Simulation summary

formula	symmetry	case	method	E$_{surf}$ [J/m²]
TiAl2	Pmmn	(010) surface, 9.4 Å film	PET-MAD-S 1.6 (machine-learned potential)	1.66